Computed values

r2SCAN+D3(BJ) run on BaRh2Zn (R-3m) finished: conventional cell volume (hexagonal axes) = 277.3 Å³, number of atoms in the cell = 12, volume per atom = 23.11 Å³
PBEsol run on La2Ni2O7 (Fd-3m, #227) finished: volume of the conventional unit cell (Z = 8) = 1050 Å³, volume per atom = 11.93 Å³
AM05 run on TaZrMn4 (F-43m, #216) finished: unit cell volume (24 atoms) = 317.0 Å³
PBE run on TaNb2C3 (P-3m1, #164) finished: unit cell volume (Z = 1) = 67.35 Å³
r2SCAN run on HfSiO4 (C2/m, #12) finished: unit cell volume = 287.9 Å³, number of atoms in the cell = 24
HSE06 run on CuRhF6 (R-3, #148) finished: conventional cell volume (hexagonal axes, 24 atoms) = 279.6 Å³
r2SCAN run on In2Ga2PAs3 (R3m, #160) finished: cell volume (hexagonal axes) = 598.5 Å³, number of atoms in the cell = 24
HSE06+D3 run on ZrAsS (P4/nmm, #129) finished: volume of the unit cell (6 atoms) = 103.7 Å³, volume per atom = 17.28 Å³
rVV10 run on InGa7Se6S2 (P3m1, #156) finished: unit cell volume = 406.3 Å³, number of formula units Z = 1, volume per atom = 25.39 Å³
r2SCAN run on Zr2InB (P63/mmc, #194) finished: conventional cell volume (Z = 2) = 158.6 Å³, volume per atom = 19.82 Å³
SevenNet-l3i5 (machine-learned potential) run on AgCuIn6 (C2/m) finished: cell volume = 398.0 Å³, number of formula units Z = 2, volume per atom = 24.87 Å³
PBEsol run on Bi4Se4IBr3 (Pm, #6) finished: cell volume V (12 atoms) = 362.4 Å³